First-principles data

Hf4GaAlN2 (P-6m2), neutral missing aluminum atom, 32-atom cell, chemical potentials of the pure elements | r2SCAN meta-GGA | E_f: 3.23 eV
Ta4NbC4 (I4/m), neutral missing niobium atom, in the niobium-rich limit | r2SCAN meta-GGA | E_f: 2.94 eV
Zr4CN3 (Pm-3m), neutral missing zirconium atom, lattice site 1a (0 0 0), μ_Zr at the Zr-rich limit | r2SCAN meta-GGA | E_f: 2.98 eV
1T-niobium disulphide (P-3m1), neutral missing niobium atom, in the niobium-rich limit | r2SCAN+rVV10 | E_f: 4.14 eV